{"compound": "HfNi3P2", "space_group": "C2/m", "method": "r2SCAN", "shortest Ni–P distance [Å]": 2.13, "shortest Hf–P distance [Å]": 2.73, "shortest Hf–Ni distance [Å]": 2.74}
{"compound": "La₁₂Ru₆Bi", "space_group": "No. 204", "method": "r2SCAN", "shortest La–Ru distance [Å]": 2.63, "shortest La–Bi distance [Å]": 3.82}
{"compound": "NaZnCrF₆", "space_group": "No. 163", "method": "r2SCAN+U", "shortest Cr–F distance [Å]": 1.92, "shortest Zn–F distance [Å]": 2.03, "shortest Na–F distance [Å]": 2.32}
{"compound": "Ca₂Mn(PO₄)₂·2H₂O", "space_group": "No. 2", "method": "r2SCAN+U", "shortest H–O distance [Å]": 0.99, "shortest P–O distance [Å]": 1.52, "shortest Mn–O distance [Å]": 2.14, "shortest Ca–O distance [Å]": 2.33}
{"compound": "Cs₂BeCrS₄", "space_group": "No. 70", "method": "r2SCAN+rVV10", "shortest Be–S distance [Å]": 2.13, "shortest Cr–S distance [Å]": 2.17, "shortest Cs–S distance [Å]": 3.55}
{"compound": "RhPd₄Pt₄", "space_group": "No. 139", "method": "r2SCAN", "smallest platinum–platinum separation d_min [Å]": 2.75, "shortest Rh–Pd distance [Å]": 2.76}
{"compound": "Fr2OsBr6", "space_group": "Fm-3m", "method": "r2SCAN+rVV10", "shortest Os–Br distance [Å]": 2.50, "shortest Fr–Br distance [Å]": 3.79}
{"compound": "CuFeCrO₄", "space_group": "No. 91", "method": "r2SCAN+U", "shortest Cu–O distance [Å]": 1.95, "shortest Cr–O distance [Å]": 1.98, "shortest Fe–O distance [Å]": 2.01}
{"compound": "Sc₂CuZn₁₆", "space_group": "No. 160", "method": "r2SCAN", "smallest zinc–zinc separation d_min [Å]": 2.47, "shortest Cu–Zn distance [Å]": 2.56, "shortest Sc–Cu distance [Å]": 2.97, "shortest Sc–Zn distance [Å]": 3.00}
{"compound": "Tl₃CuO₂", "space_group": "No. 58", "method": "r2SCAN+rVV10", "shortest Cu–O distance [Å]": 1.79, "shortest Tl–O distance [Å]": 2.36}
{"compound": "DyHoTm₂N₄", "space_group": "No. 10", "method": "r2SCAN", "shortest Tm–N distance [Å]": 2.40, "shortest Ho–N distance [Å]": 2.42, "shortest Dy–N distance [Å]": 2.43}
{"compound": "Fe₂HfSb", "space_group": "No. 194", "method": "r2SCAN", "smallest iron–iron separation d_min [Å]": 2.39, "shortest Fe–Sb distance [Å]": 2.62, "shortest Fe–Hf distance [Å]": 2.76}